At the DFT (r2SCAN) level, CrMn2B4 (Immm) shows an imaginary part of the dielectric constant due to interband transitions at 0.5 eV of 38, an imaginary part of the dielectric constant due to interband transitions at 0.75 eV of 31, an imaginary part of the dielectric constant due to interband transitions at 1 eV of 30, an imaginary part of the dielectric constant due to interband transitions at 1.25 eV of 29, an imaginary part of the dielectric constant due to interband transitions at 1.5 eV of 25 and an imaginary part of the dielectric constant due to interband transitions at 2 eV of 22. At the DFT (r2SCAN) level, MgNb5O8 (No. 83) shows an unscreened plasma energy of the conduction electrons of 2.41 eV, a lowest unscreened intraband plasma energy over electric-field directions of 2.24 eV, a lowest plasmon energy of 3.11 eV, an interband threshold energy E_ib of 0.41 eV, an optical transparency window width ΔE above the plasmon of 0.00 eV and an α_s (opaque sample) of 65 %. According to DFT (r2SCAN), Cd4Al6MoO16 (I-43m) (remark: has imaginary modes; without LO-TO splitting) has a highest-frequency Γ mode without LO–TO splitting of 964 cm^-1. At the DFT (r2SCAN) level, Y4IrAg (No. 216) shows a C11 of 101 GPa, a C12 of 45.9 GPa and a C44 of 23.0 GPa. At the DFT (r2SCAN) level, Sc2Au2Ga (P4/mbm) shows a reflectivity for light of wavelength 450 nm of 57 %, a reflectivity for light of wavelength 550 nm of 53 %, a reflectivity for light of wavelength 633 nm of 55 % and a reflectivity for light of wavelength 650 nm of 57 %. At the DFT (r2SCAN) level, Rb3Pu(AsO4)2 (C2/m) shows a nearest-neighbour bond length d(As–O) of 1.66 angstrom, a nearest-neighbour bond length d(Pu–O) of 2.35 angstrom and a nearest-neighbour bond length d(Rb–O) of 2.76 angstrom. According to r²SCAN+U, Cs2KNiF6 (No. 139) has a volume per atom of 18 Å³/atom. According to DFT (r2SCAN), GeSiON2 (No. 4) (temperature: 600 K) has a κ_L of 20 W m⁻¹ K⁻¹, a k_L (no isotope scattering) of 20 W m⁻¹ K⁻¹, a lattice thermal conductivity at a grain size of 100 nm of 9.9 W m⁻¹ K⁻¹, a phonon thermal diffusivity D_ph of 7.3 mm²/s, a volumetric heat capacity at constant volume of 2.74 MJ/(m³ K) and a mode-heat-capacity-weighted average anharmonic linewidth as a percentage of frequency of 1.3. At the DFT (r2SCAN) level, Ca3PdIn3Sn2 (No. 189) shows a ρλ along the worst axis of 31.7 ×10⁻¹⁶ Ω m². At the DFT (r2SCAN) level, LiSr2SiO4F (No. 11) shows a highest LO frequency of the IR-active modes of 1054 cm^-1. According to r²SCAN+D4, 3C-SiC (+2.25% [110]/[001] shear strain) has a lowest optical phonon frequency at Γ (imaginary shown as negative) of 788.4 cm^-1, an average electronic part of the relative permittivity of 6.510 and an orientationally averaged refractive index in the long-wavelength limit of 2.551. Measurements on unstrained SiC (3C, F-43m) find an electronic permittivity of 6.52 (300 K). Measurements on unstrained SiC (cubic, F-43m) find a refractive index of 2.65 (at 589 nm). At the r²SCAN+rVV10 level, amorphous Ge16Ag13Te71 (remark: a learned potential made the glass) shows a harmonic lattice specific heat C_V at 500 K of 0.213 kJ/(kg K) and a harmonic lattice specific heat C_V at 600 K of 0.213 kJ/(kg K). According to DFT (r2SCAN), Ca2RhCuSn4 (Amm2) has a Fermi-level density of states of 0.34 per eV per atom. According to DFT (r2SCAN), Sc3CuAl3Sn2 (P-62m) has an unscreened plasma energy of the conduction electrons of 3.69 eV, a lowest unscreened intraband plasma energy over electric-field directions of 3.26 eV, a lowest plasmon energy of 14.77 eV, a −ε′/ε″ (633 nm) of 0.01, an α_s (opaque sample) of 46 % and a daylight transmittance of a 10 nm film of 23 %. At the r²SCAN+rVV10 level, SrEu2I6 (No. 162) shows a magnitude of the Eu spin magnetic moment with spin-orbit coupling of 6.91 μB and a net spin moment with SOC of 13.96 μB per formula unit. According to DFT (r2SCAN), Lu2O3 (No. 167) has a vibrational frequency with the highest IR intensity of 288 cm^-1, an absolute infrared intensity of the most intense band of 1817 km/mol, a sum of IR intensities of 3990 km/mol and a highest LO frequency of the IR-active modes of 609 cm^-1. At the r²SCAN+rVV10 level, LiAgHgI4 (No. 82) shows a bulk modulus B of 17 GPa. According to DFT (r2SCAN), CaLaAlSi (No. 38) has an electronic DOS in a window of about ±0.4 eV centered on the Fermi energy of 0.520 states/eV per atom and a frequency of the highest optical mode at Γ in the computed cell of 333.9 cm^-1. According to HSE06 + SOC, conduction-band electrons in enargite-type Cu3PS4 has a S (900 K, doping 1e+18 cm⁻³) of -737 uV/K, a S (900 K, doping 1e+19 cm⁻³) of -539 uV/K, a S (900 K, doping 1e+20 cm⁻³) of -342 uV/K and a S (900 K, doping 1e+21 cm⁻³) of -152 uV/K. At the hybrid DFT (HSE06) level, AgHg(SO4)2 (No. 12) shows a maximum magnitude of the atomic-sphere moment μ(Ag) of 0.55 μB. At the DFT (r2SCAN) level, ordered ZnSe0.75Te0.25 (No. 121) shows an average electronic part of the relative permittivity of 6.819 and an orientationally averaged refractive index in the long-wavelength limit of 2.611. At the DFT (r2SCAN) level, PuRhPdAu (No. 47) shows a magnetic moment per atom of 0.0 μ_B/atom. At the r²SCAN+rVV10 level, RbTbCdTe3 (No. 63) (remark: without LO-TO splitting) shows a highest-frequency Γ mode without LO–TO splitting of 168 cm^-1. According to DFT (PBEsol), Heusler NbCo2Al (No. 225) ((001) plane strained biaxially by +0.8%) has a lowest optical phonon frequency at Γ (imaginary shown as negative) of 206.5 cm^-1.